| compound | space group | measured | functional | E_form [eV/atom] |
|---|---|---|---|---|
| MoYSi | Pnma, orthorhombic | - | r²SCAN | -0.56 |
| delafossite LaCuO2 | R-3m | - | revPBE+D3 | -2.16 |
| AlZnPtSr | R3m, rhombohedral | - | r²SCAN | -0.77 |
| In2Zn3Se6 | R3, rhombohedral | - | r²SCAN | -0.77 |
| MgCdSe2 | P-4m2 | - | r2SCAN+rVV10 | -1.09 |
| Ga3BP3Sb | Amm2, orthorhombic | - | HSE06 | -0.05 |
| VSbO5 | C2/c | - | r2SCAN+rVV10 | -2.01 |
| Ti6Rb2O6N3 | P-31m, trigonal | - | r²SCAN | -2.52 |
| Ta2Cu | I4/mcm | - | r2SCAN+rVV10 | 0.03 |
| Zn8Cd2Se3STe6 | Pm, monoclinic | - | r²SCAN | -0.62 |
| Ni2PtSn6 | P-31m | - | r²SCAN | -0.12 |
| WMoBa6O12 | R-3, rhombohedral | - | r²SCAN | -2.81 |
| RuAgCsCl6 | C2, monoclinic | - | r2SCAN+rVV10 | -1.10 |
| Au5La | P4/mmm, tetragonal | - | HSE06 | -0.33 |
| trigonal GST | - | formation enthalpy -96.16 kJ/mol (layered tetradymite-like, 298 K, silver-saturated, extrapolated from 455-505 K, EMF of galvanic cells) | rev-vdW-DF2 | -0.11 |
| La6YAl | P4/mmm | - | r²SCAN | -0.07 |
| PbNaFrF6 | P312, trigonal | - | r²SCAN | -2.58 |
| BiS2 (bismuth disulfide) | C2/m, monoclinic | - | rev-vdW-DF2 | -0.35 |
| Ga3TlO6 | Cm, monoclinic | - | HSE06 | -1.56 |
| Au7Pd5Ba | Imm2, orthorhombic | - | r²SCAN | -0.26 |
| CdMoTeO6 (cadmium telluromolybdate) | P-421m, tetragonal | - | r2SCAN+rVV10 | -1.68 |
| InZr2 | P63/mmc, hexagonal | - | r²SCAN | -0.34 |
| Sc2P3N7 | P-421m | - | r²SCAN | -1.22 |
| Pt3Pd4Hf | Immm, orthorhombic | - | r²SCAN | -0.58 |